Calculated properties

Task: estimate the HSE06 result for Rb3PmTb2Te6 (C2/m) (remark: 4f levels left out).
Answer: calculated energy band gap 1.92 eV